Q: What does r2SCAN give for monoclinic Bi<sub>2</sub>TaNbO<sub>8</sub> in P2 (m/n superlattice, m = 1, n = 1)?
A: The average distance between Ta and its 6 nearest neighbours is 2.013 Å and the average distance between Nb and its 6 nearest neighbours is 2.017 Å.